Crystal; Space group; Method; Result
ZnCdLi₂Sb₂; R3m; DFT-PBEsol; "cell volume V (hexagonal axes) 405.8 Å³; number of formula units Z 3"
SnIn₅Ni₆; R32; BEEF-vdW; "cell volume V (hexagonal axes) 660.8 Å³; number of atoms in the cell 36; volume per atom 18.36 Å³"